When chalcopyrite AgGaS2 is calculated with CHGNet 0.3.0 (machine-learned potential), the unit cell volume is 352.7 Å³ and the number of formula units Z is 4.
When Ti2S3Se in C2/m is calculated with rev-vdW-DF2, the volume of the conventional unit cell is 466.9 Å³ and the number of atoms in the cell is 24.
When Mg3Al2Se6 in R-3m is calculated with DFT (r2SCAN), the volume of the unit cell (hexagonal axes, 33 atoms) is 763.6 Å³.
When InGaPSb in Pmm2 is calculated with DFT (PBEsol), the unit cell volume is 107.4 Å³ and the number of formula units Z is 1.